Calculated properties

r2SCAN meta-GGA gives CsCl-type AlRu a phonon contribution to the Helmholtz free energy (T = 50 K) of 44 meV/atom, a phonon contribution to the Helmholtz free energy (T = 100 K) of 43 meV/atom, a phonon contribution to the Helmholtz free energy (T = 200 K) of 31 meV/atom, a phonon contribution to the Helmholtz free energy (T = 298 K) of 9 meV/atom, a phonon contribution to the Helmholtz free energy (T = 600 K) of -97 meV/atom and a phonon contribution to the Helmholtz free energy (T = 1000 K) of -296 meV/atom.